Calculated properties

We ran vdW-DF on ZnPbRb$_{2}$F$_{6}$ (Fm-3m) and found that its conventional cell volume is 745.6 Å³, its number of formula units Z is 4 and its volume per atom is 18.64 Å³.
We ran GGA-PBEsol on InAuZnO$_{4}$ (R3m) and found that its unit cell volume (hexagonal axes) is 271.9 Å³ and its number of formula units Z is 3.
When Zn$_{2}$CdSSe$_{2}$ (P3m1) is calculated with Stillinger-Weber (force field), the volume of the unit cell (Z = 1) is 140.8 Å³ and the volume per atom is 23.47 Å³.
When SnLa$_{2}$O$_{5}$ (Pnma) is calculated with r2SCAN meta-GGA, the unit-cell volume is 524.2 Å³ and the number of formula units Z is 4.
We ran r2SCAN meta-GGA on cubic Laves phase Pt$_{2}$Gd and found that its cell volume V is 456.0 Å³ and its number of atoms in the cell is 24.
We ran PET-OMat-S (machine-learned potential) on Co$_{10}$CrTi (P1) and found that its volume of the conventional unit cell (Z = 1) is 133.3 Å³.
When Cd2HgZnTe4 (Pm) is calculated with DFT-LDA, the unit cell volume is 256.0 Å³, the number of formula units Z is 1 and the volume per atom is 31.99 Å³.
We ran EAM (force field) on Mo$_{13}$Cu$_{3}$ (Amm2) and found that its cell volume V is 488.4 Å³ and its number of atoms in the cell is 32.
We ran GGA-PBEsol on CsCl-type RuTi and found that its unit cell volume is 28.24 Å³ and its number of formula units Z is 1.
When Pb$_{2}$SeS (P4/mmm) is calculated with GGA-PBEsol, the conventional cell volume is 108.6 Å³ and the number of formula units Z is 1.
When alpha-titanium is calculated with PET-OMat-S (machine-learned potential), the cell volume V is 34.66 Å³, the number of atoms in the cell is 2 and the volume per atom is 17.33 Å³.
When TiAl3-type Ga$_{3}$Ta is calculated with r2SCAN meta-GGA, the unit cell volume (8 atoms) is 125.2 Å³.
We ran GGA-PBEsol on Ti$_{4}$Zr$_{4}$SiGe$_{3}$ (I4mm) and found that its unit-cell volume is 420.4 Å³ and its number of formula units Z is 2.
We ran r2SCAN meta-GGA on BeZn2P6 (Pna21) and found that its unit cell volume is 668.2 Å³ and its number of atoms in the cell is 36.
We ran r2SCAN meta-GGA on CuFe$_{2}$ (C2/m) and found that its unit cell volume is 280.6 Å³ and its number of formula units Z is 8.
We ran r2SCAN meta-GGA on SnGa$_{4}$Sb$_{2}$Te (I-4) and found that its cell volume (16 atoms) is 470.9 Å³.